Simulation summary

Compound & Space group & Theory & Theoretical smallest vertical QP gap minus fundamental QP gap (G₀W₀ without e–h interaction) [eV] \\
\hline
beta-lithium gallate & - & G₀W₀@r2SCAN & 0.00 \\
cubic perovskite lithium barium hydride & - & G₀W₀@r2SCAN & 0.38 \\
Cs3TlV2O6F2 & P-3m1 & G₀W₀@r2SCAN & 0.03 \\
potassium peroxide (K2O2) & No. 71 & G₀W₀@r2SCAN & 0.19 \\
La2NbSiN5 & No. 9 & G₀W₀@r2SCAN & 0.01 \\
LuB3O6 & No. 29 & G₀W₀@r2SCAN & 0.17 \\
cesium periodate (CsIO4) & No. 88 & G₀W₀@r2SCAN & 0.02 \\
lithium metaborate (LiBO2) & No. 122 & G₀W₀@r2SCAN & 0.09 \\
Hg4B4O8·H2O & No. 5 & G₀W₀@r2SCAN & 0.03 \\
H2·H2O & No. 92 & G₀W₀@r2SCAN & 0.20 \\